[PET-OMat-S (machine-learned potential)] Cd2ZnSTe2 (space group C222, orthorhombic): cell volume V (Z = 2) = 326.6 Å³, volume per atom = 27.21 Å³
[MS0] Co2N (dicobalt nitride) (space group Pnnm, orthorhombic) (remark: doubtful: it relaxed to a cell whose proportions differ from the given one's by over 8%): cell volume V (6 atoms) = 53.23 Å³, volume per atom = 8.871 Å³